DFT results

With DFT (PBEsol), we obtain for Au1 In1 Pd4 in C2/m, No. 12 an average volume per atom of 16 Å^3/atom.
Calculations on Gd on Ga's site in Ga2AlN3 in Imm2 with hybrid DFT (HSE06) (remark: 4f levels left out) yield a (1+/0) thermodynamic transition level above the valence band edge of 0.05 eV and a (1+/0) thermodynamic transition level below the conduction band edge of 3.71 eV.
With hybrid DFT (HSE06), we obtain for La on Hf's site next to interstitial Cu in monoclinic HfO2 in P21/c an Eb ((La_Hf-Cu_i)•• from La_Hf× + Cu_i••, isolated defects minus complex) of 0.81 eV, an Eb ((La_Hf-Cu_i)• from La_Hf′ + Cu_i••, isolated defects minus complex) of 0.62 eV, an Eb ((La_Hf-Cu_i)× from La_Hf′ + Cu_i•, isolated defects minus complex) of 0.42 eV and an Eb ((La_Hf-Cu_i)′′ from La_Hf′ + Cu_i′, isolated defects minus complex) of 0.12 eV.
With r2SCAN+U, we obtain for Ba3 Mo1 O9 Zr2 in C2/m, No. 12 an elastic constant C46 of 22.4 GPa.
Calculations on Ni substituting for In (Ni_In) in calcium indium sulfide in Cccm, No. 66 (in the growth that favours it most) with r2SCAN with HSE06 band edges yield a defect formation energy of the +3 charge state for EF at the valence band edge of 1.29 eV, a defect formation energy of the +2 charge state for EF at the valence band edge of 1.12 eV, a defect formation energy of the +1 charge state for EF at the valence band edge of 0.95 eV, a defect formation energy of the 0 charge state for EF at the valence band edge of 1.29 eV, a defect formation energy of the -1 charge state for EF at the valence band edge of 2.38 eV and a defect formation energy of the -2 charge state for EF at the valence band edge of 5.33 eV.
With vdW-DF3-opt2, we obtain for hafnium ditelluride in P-3m1, No. 164 a crystallographic density Dx of 8.11 g/cm³, an energy above the convex hull of competing phases of -89 meV atom⁻¹ and a DOS(EF) of 0.29 per eV per atom.
Calculations on MgGa6 in P4/mmm with DFT (r2SCAN) yield a DOS(EF) of 0.34 per eV per atom.
Calculations on Ga2 La1 Mg1 Zn2 in P-3m1, No. 164 with DFT (r2SCAN) yield an elastic shear modulus of 45.9 GPa, a Young's modulus E of 113 GPa, a Poisson's ratio of 0.23, a crystallographic density Dx of 6.03 g/cm³, a B of 69.3 GPa and a universal anisotropy index A^U of 0.35.
Calculations on IrGaB in Cmcm with DFT (r2SCAN) yield an average volume per atom of 13 Å^3/atom.
With DFT (r2SCAN), we obtain for La1 N2 Ti1(103) in Pmmn, No. 59 a surface energy per unit area of 1.4 J/m².
With r2SCAN+U+rVV10, we obtain for Ni3 O7 Rb2 in P-1, No. 2 a crystallographic density Dx of 4.91 g/cm³ and an energy above the convex hull of competing phases of 111 meV atom⁻¹.
Calculations on Cl4 I2 Np1 Rb2 in C2/m, No. 12 with r2SCAN+rVV10 yield an E_hull of 39 meV atom⁻¹, a cohesive energy of 3.65 eV atom⁻¹, a crystallographic density Dx of 4.16 g/cm³ and a formation energy per atom including spin-orbit coupling of -2.020 eV atom⁻¹.